Calculated properties

* hexagonal LiZnSb, element: Sb: PBEsol, harmonic, at constant volume constant-volume heat capacity at 298 K (PBEsol, harmonic approximation) 71.1 J/(mol K)
* wurtzite ZnO (P63mc): PBEsol minimum optical phonon frequency ω_min at the Γ point (imaginary modes negative) 94.85 cm^-1, linear CTE α_avg (300 K) 3.507 ppm/°C, Grüneisen parameter at 300 K 0.541, heat capacity Cp at 300 K 40.32 J/(mol K), third-law entropy at 298.15 K 45.24 J/(mol K); vs measured: linear thermal expansion coefficient 3 10⁻⁶/K (ceramic, 298 K, 0.5% porosity), Grüneisen parameter 0.66 (298 K), heat capacity 40.25 J/(mol K) (zincite, 298 K), standard entropy 44 J/(mol K) (hexagonal)
* α-cristobalite SiO2, pressure: 3 GPa: PBEsol minimum optical phonon frequency ω_min at the Γ point (imaginary modes negative) 79.42 cm^-1, linear CTE α_avg (300 K) 13.89 ppm/°C, Grüneisen parameter at 300 K 0.552, heat capacity Cp at 300 K 44.73 J/(mol K), third-law entropy at 298.15 K 43.02 J/(mol K); vs measured: SiO2 (quartz, P3121): Grüneisen parameter 0.653 (from expansion, bulk sound velocity and Cp at atmospheric pressure); SiO2 (α-cristobalite, P41212) at ambient pressure: linear thermal expansion coefficient 12.5 10⁻⁶/K (293 to 373 K), heat capacity 44.3 J/(mol K) (298 K); SiO2 (β-cristobalite, P41212) at ambient pressure: standard entropy 10.19 cal/(mol K) (298 K, low-temperature form, below 523 K)
* rocksalt PbTe, pressure: 2 GPa: PET-OMAD-S (machine-learned potential) linear CTE α_avg (300 K) 10.05 ppm/°C, Grüneisen parameter at 300 K 1.209, heat capacity Cp at 300 K 49.82 J/(mol K), third-law entropy at 298.15 K 106.88 J/(mol K); vs measured: PbTe (Fm-3m) at ambient pressure: heat capacity 50.5 J/(mol K) (298 K), standard entropy 110 J/(mol K) (298 K); PbTe (cubic, Fm-3m) at ambient pressure: linear thermal expansion coefficient 19.8 10⁻⁶/K (300 K); PbTe (rocksalt, Fm-3m) at ambient pressure: Grüneisen parameter 2.03 (X-ray diffraction)